[r2SCAN+SOC] wurtzite ZnTe [P63mc], holes: peak relaxation-time-normalized power factor at room temperature = 4.7 ×10¹⁰ W/(m K² s), peak relaxation-time-normalized power factor at 600 K = 14 ×10¹⁰ W/(m K² s), peak relaxation-time-normalized power factor at 900 K = 25 ×10¹⁰ W/(m K² s)
[r2SCAN+SOC] orthorhombic disilver selenide (Ag2Se) [P2_12_12_1, #19], mobile electrons (remark: The undoped crystal's own electrons and holes change the coefficient by 10 μV/K or more up to 10¹⁹ per cm³ at 300 K, up to 10¹⁹ at 600 K and up to 10²⁰ at 900 K, and the second set's often at heavier doping and lower temperature too. Those values hang on the overlap, and on giving electrons and holes the same relaxation time. r2SCAN can close a real gap. HSE06 gives these bands no gap): peak relaxation-time-normalized power factor at room temperature = 1.3 ×10¹⁰ W/(m K² s), peak relaxation-time-normalized power factor at 600 K = 3.2 ×10¹⁰ W/(m K² s), peak relaxation-time-normalized power factor at 900 K = 5.6 ×10¹⁰ W/(m K² s)
[HSE06+SOC] cubic YScF6 [Fm-3m, #225], mobile electrons: peak relaxation-time-normalized power factor at room temperature = 36 ×10¹⁰ W/(m K² s), peak relaxation-time-normalized power factor at 600 K = 60 ×10¹⁰ W/(m K² s), peak relaxation-time-normalized power factor at 900 K = 65 ×10¹⁰ W/(m K² s)
[r2SCAN+SOC] monoclinic Pb3Zr2TiO9 [Cm, #8], mobile electrons: peak relaxation-time-normalized power factor at room temperature = 12 ×10¹⁰ W/(m K² s), peak relaxation-time-normalized power factor at 600 K = 26 ×10¹⁰ W/(m K² s), peak relaxation-time-normalized power factor at 900 K = 35 ×10¹⁰ W/(m K² s)
[HSE06+SOC] tetragonal Sr2Ca2P2O [I4/mmm, #139], mobile electrons: peak relaxation-time-normalized power factor at room temperature = 2.9 ×10¹⁰ W/(m K² s), peak relaxation-time-normalized power factor at 600 K = 7.6 ×10¹⁰ W/(m K² s), peak relaxation-time-normalized power factor at 900 K = 13 ×10¹⁰ W/(m K² s)
[r2SCAN+SOC] cadmium silicon diphosphide chalcopyrite, p-type transport: peak relaxation-time-normalized power factor at room temperature = 29 ×10¹⁰ W/(m K² s), peak relaxation-time-normalized power factor at 600 K = 58 ×10¹⁰ W/(m K² s), peak relaxation-time-normalized power factor at 900 K = 71 ×10¹⁰ W/(m K² s)
[r2SCAN+SOC] SrB2C2 [I4/mcm], holes (remark: The undoped crystal's own electrons and holes change the coefficient by 10 μV/K or more up to 10¹⁸ per cm³ at 600 K and up to 10¹⁹ at 900 K, and the second set's often at heavier doping and lower temperature too. Those values hang on the gap, and on giving electrons and holes the same relaxation time. r2SCAN usually makes a gap too narrow. HSE06 gives these bands a gap of 0.85 eV): peak relaxation-time-normalized power factor at room temperature with S at least 100 μV K⁻¹ in absolute value = 19 ×10¹⁰ W/(m K² s)
[r2SCAN+SOC] monoclinic silver(I) cyanate (AgOCN) [P2_1/m, #11], p-type transport: peak relaxation-time-normalized power factor at room temperature = 15 ×10¹⁰ W/(m K² s), peak relaxation-time-normalized power factor at 600 K = 33 ×10¹⁰ W/(m K² s), peak relaxation-time-normalized power factor at 900 K = 47 ×10¹⁰ W/(m K² s)
[r2SCAN+SOC] rhombohedral MgZr(SO4)3 [R3c, #161], mobile electrons (remark: The electrons are so heavy that they may hop rather than move in bands, which the calculation assumes): peak relaxation-time-normalized power factor at room temperature = 7.1 ×10¹⁰ W/(m K² s), peak relaxation-time-normalized power factor at 600 K = 6.0 ×10¹⁰ W/(m K² s), peak relaxation-time-normalized power factor at 900 K = 5.2 ×10¹⁰ W/(m K² s)
[HSE06+SOC] monoclinic Cd2Sn2As3P [C2, #5], p-type transport: peak relaxation-time-normalized power factor at room temperature = 7.8 ×10¹⁰ W/(m K² s), peak relaxation-time-normalized power factor at 600 K = 28 ×10¹⁰ W/(m K² s), peak relaxation-time-normalized power factor at 900 K = 54 ×10¹⁰ W/(m K² s)
[HSE06+SOC] rhombohedral BaSn(BO3)2 [R-3, #148], mobile electrons: peak relaxation-time-normalized power factor at room temperature = 3.8 ×10¹⁰ W/(m K² s), peak relaxation-time-normalized power factor at 600 K = 12 ×10¹⁰ W/(m K² s), peak relaxation-time-normalized power factor at 900 K = 22 ×10¹⁰ W/(m K² s)
[HSE06+SOC] orthorhombic CaMgGe [Pnma, #62], p-type transport: peak relaxation-time-normalized power factor at room temperature = 5.3 ×10¹⁰ W/(m K² s), peak relaxation-time-normalized power factor at 900 K = 34 ×10¹⁰ W/(m K² s)
[HSE06+SOC] monoclinic Ba2CaIn2As4 [C2/m, #12], p-type transport: peak relaxation-time-normalized power factor at room temperature = 15 ×10¹⁰ W/(m K² s), peak relaxation-time-normalized power factor at 600 K = 30 ×10¹⁰ W/(m K² s), peak relaxation-time-normalized power factor at 900 K = 44 ×10¹⁰ W/(m K² s)
[HSE06+SOC] triclinic C4H6FKN2O6S [P-1, #2], mobile electrons (remark: The electrons are so heavy that they may hop rather than move in bands, which the calculation assumes): peak relaxation-time-normalized power factor at room temperature = 3.5 ×10¹⁰ W/(m K² s), peak relaxation-time-normalized power factor at 600 K = 2.7 ×10¹⁰ W/(m K² s), peak relaxation-time-normalized power factor at 900 K = 2.0 ×10¹⁰ W/(m K² s)
[r2SCAN+SOC] rhombohedral CoAuSe2 [R-3m, #166], mobile electrons (remark: The undoped crystal's own electrons and holes change the coefficient by 10 μV/K or more up to 10²⁰ per cm³ at 300 K, up to 10²⁰ at 600 K and up to 10²¹ at 900 K, and the second set's often at heavier doping and lower temperature too. Those values hang on the overlap, and on giving electrons and holes the same relaxation time. r2SCAN can close a real gap. HSE06 gives these bands a gap of 0.36 eV): peak relaxation-time-normalized power factor at 600 K with S at least 100 μV K⁻¹ in absolute value = 49 ×10¹⁰ W/(m K² s)
[r2SCAN+SOC] rhombohedral TiTa(PO4)3 [R3c, #161], mobile electrons (remark: The electrons are so heavy that they may hop rather than move in bands, which the calculation assumes): peak relaxation-time-normalized power factor at room temperature = 7.3 ×10¹⁰ W/(m K² s), peak relaxation-time-normalized power factor at 600 K = 6.3 ×10¹⁰ W/(m K² s), peak relaxation-time-normalized power factor at 900 K = 5.4 ×10¹⁰ W/(m K² s)
[HSE06+SOC] triclinic AgC3N2H6S [P-1, #2], mobile electrons: peak relaxation-time-normalized power factor at room temperature = 5.6 ×10¹⁰ W/(m K² s), peak relaxation-time-normalized power factor at 600 K = 12 ×10¹⁰ W/(m K² s), peak relaxation-time-normalized power factor at 900 K = 17 ×10¹⁰ W/(m K² s)
[r2SCAN+SOC] monoclinic AuBS2 [C2/c, #15], p-type transport: peak relaxation-time-normalized power factor at room temperature = 8.1 ×10¹⁰ W/(m K² s), peak relaxation-time-normalized power factor at 600 K = 21 ×10¹⁰ W/(m K² s), peak relaxation-time-normalized power factor at 900 K = 33 ×10¹⁰ W/(m K² s)
[HSE06+SOC] monoclinic divanadium pentoxide (V2O5) [C2/m, #12], mobile electrons: peak relaxation-time-normalized power factor at room temperature = 9.4 ×10¹⁰ W/(m K² s), peak relaxation-time-normalized power factor at 600 K = 18 ×10¹⁰ W/(m K² s), peak relaxation-time-normalized power factor at 900 K = 20 ×10¹⁰ W/(m K² s)
[HSE06+SOC] tetragonal BaYS2F [P4/mmm, #123], p-type transport: peak relaxation-time-normalized power factor at room temperature = 5.7 ×10¹⁰ W/(m K² s), peak relaxation-time-normalized power factor at 600 K = 23 ×10¹⁰ W/(m K² s), peak relaxation-time-normalized power factor at 900 K = 48 ×10¹⁰ W/(m K² s)
[r2SCAN+SOC] monoclinic Pb2PdCl6 [P2_1/c, #14], mobile electrons (remark: The undoped crystal's own electrons and holes change the coefficient by 10 μV/K or more up to 10¹⁸ per cm³ at 900 K, and the second set's often at heavier doping and lower temperature too. Those values hang on the gap, and on giving electrons and holes the same relaxation time. r2SCAN usually makes a gap too narrow. HSE06 gives these bands a gap of 2.83 eV; The electrons are so heavy that they may hop rather than move in bands, which the calculation assumes): peak relaxation-time-normalized power factor at room temperature = 11 ×10¹⁰ W/(m K² s), peak relaxation-time-normalized power factor at 600 K = 8.5 ×10¹⁰ W/(m K² s), peak relaxation-time-normalized power factor at 900 K = 6.3 ×10¹⁰ W/(m K² s)
[HSE06+SOC] Ag2SiTe3 [Cmc21], electrons: peak relaxation-time-normalized power factor at room temperature = 11 ×10¹⁰ W/(m K² s), peak relaxation-time-normalized power factor at 600 K = 25 ×10¹⁰ W/(m K² s), peak relaxation-time-normalized power factor at 900 K = 32 ×10¹⁰ W/(m K² s)
[r2SCAN+SOC] NASICON-type SrTi4(PO4)6, p-type transport (remark: The holes are so heavy that they may hop rather than move in bands, which the calculation assumes): peak relaxation-time-normalized power factor at room temperature = 4.8 ×10¹⁰ W/(m K² s), peak relaxation-time-normalized power factor at 600 K = 4.2 ×10¹⁰ W/(m K² s), peak relaxation-time-normalized power factor at 900 K = 4.2 ×10¹⁰ W/(m K² s)
[HSE06+SOC] tetragonal barium copper sulfide fluoride (BaCuSF) [P4/nmm, #129], mobile electrons: peak relaxation-time-normalized power factor at 900 K with S at least 100 μV K⁻¹ in absolute value = 18 ×10¹⁰ W/(m K² s)
[HSE06+SOC] monoclinic Ag2CdGeTeSe3 [Cm, #8], mobile electrons: peak relaxation-time-normalized power factor at room temperature = 1.2 ×10¹⁰ W/(m K² s), peak relaxation-time-normalized power factor at 600 K = 3.8 ×10¹⁰ W/(m K² s), peak relaxation-time-normalized power factor at 900 K = 10 ×10¹⁰ W/(m K² s)
[r2SCAN+SOC] tetragonal Sr5Sb3F [I4/mcm, #140], mobile electrons (remark: The undoped crystal's own electrons and holes change the coefficient by 10 μV/K or more up to 10¹⁸ per cm³ at 900 K, and the second set's often at heavier doping and lower temperature too. Those values hang on the gap, and on giving electrons and holes the same relaxation time. r2SCAN usually makes a gap too narrow. HSE06 gives these bands a gap of 0.99 eV): peak relaxation-time-normalized power factor at room temperature = 9.3 ×10¹⁰ W/(m K² s), peak relaxation-time-normalized power factor at 600 K = 26 ×10¹⁰ W/(m K² s), peak relaxation-time-normalized power factor at 900 K = 38 ×10¹⁰ W/(m K² s)
[r2SCAN+SOC] orthorhombic Ag2PbGeS4 [Ama2, #40], p-type transport (remark: The undoped crystal's own electrons and holes change the coefficient by 10 μV/K or more up to 10¹⁸ per cm³ at 900 K, and the second set's often at heavier doping and lower temperature too. Those values hang on the gap, and on giving electrons and holes the same relaxation time. r2SCAN usually makes a gap too narrow): peak relaxation-time-normalized power factor at room temperature = 8.2 ×10¹⁰ W/(m K² s), peak relaxation-time-normalized power factor at 600 K = 17 ×10¹⁰ W/(m K² s), peak relaxation-time-normalized power factor at 900 K = 26 ×10¹⁰ W/(m K² s)
[r2SCAN+SOC] CdZn4O5 [I-4m2], electrons (remark: The undoped crystal's own electrons and holes change the coefficient by 10 μV/K or more up to 10¹⁸ per cm³ at 900 K, and the second set's often at heavier doping and lower temperature too. Those values hang on the gap, and on giving electrons and holes the same relaxation time. r2SCAN usually makes a gap too narrow. HSE06 gives these bands a gap of 1.88 eV): peak relaxation-time-normalized power factor at room temperature = 1.5 ×10¹⁰ W/(m K² s), peak relaxation-time-normalized power factor at 600 K = 4.1 ×10¹⁰ W/(m K² s), peak relaxation-time-normalized power factor at 900 K = 7.5 ×10¹⁰ W/(m K² s)
[HSE06+SOC] X2-yttrium oxyorthosilicate [C2/c, #15], p-type transport: peak relaxation-time-normalized power factor at room temperature = 12 ×10¹⁰ W/(m K² s), peak relaxation-time-normalized power factor at 600 K = 13 ×10¹⁰ W/(m K² s)
[HSE06+SOC] triclinic disodium calcium diphosphate (Na2CaP2O7) [P-1, #2], mobile electrons: peak relaxation-time-normalized power factor at room temperature = 3.0 ×10¹⁰ W/(m K² s), peak relaxation-time-normalized power factor at 600 K = 8.4 ×10¹⁰ W/(m K² s), peak relaxation-time-normalized power factor at 900 K = 15 ×10¹⁰ W/(m K² s)
[r2SCAN+SOC] Cs2S2O8 [P21/c], electrons (remark: The electrons are so heavy that they may hop rather than move in bands, which the calculation assumes): peak relaxation-time-normalized power factor at room temperature = 2.1 ×10¹⁰ W/(m K² s), peak relaxation-time-normalized power factor at 600 K = 1.2 ×10¹⁰ W/(m K² s), peak relaxation-time-normalized power factor at 900 K = 0.79 ×10¹⁰ W/(m K² s)
[HSE06+SOC] orthorhombic Y3InO6 [Cmc2_1, #36], mobile electrons: peak relaxation-time-normalized power factor at room temperature = 2.8 ×10¹⁰ W/(m K² s), peak relaxation-time-normalized power factor at 600 K = 7.7 ×10¹⁰ W/(m K² s), peak relaxation-time-normalized power factor at 900 K = 13 ×10¹⁰ W/(m K² s)